Simulation summary

formula	symmetry	system	theory	remark	result
La2GaN3	C2/c	Ga-site vacancy, μi fixed by the host's decomposition phases	r2SCAN with HSE06 band edges	further charges may be stable	formation energy in the -3 charge state with the Fermi level at the valence band maximum 7.67 eV
Ba2Ta2O7	Imma	electrons as charge carriers	HSE06 with spin–orbit coupling	-	(PF/τ)_max (300 K, abs(S) ≥ 100 μV/K) 3.4 ×10¹⁰ W/(m K² s); (PF/τ)_max (600 K, abs(S) ≥ 100 μV/K) 13 ×10¹⁰ W/(m K² s)
Sr8PtBi5	I-4	-	r2SCAN+D3(BJ)	-	density of electronic states g(E) within roughly 0.4 eV on either side of the Fermi level 0.539 states/eV per atom
UOBr3	P4_2/mnm	-	r2SCAN+rVV10	-	F_vib including zero-point energy at 50 K 26 meV/atom; F_vib including zero-point energy at 100 K 18 meV/atom; F_vib including zero-point energy at 200 K -9 meV/atom; F_vib including zero-point energy at 298 K -48 meV/atom; F_vib including zero-point energy at 600 K -210 meV/atom; F_vib including zero-point energy at 1000 K -483 meV/atom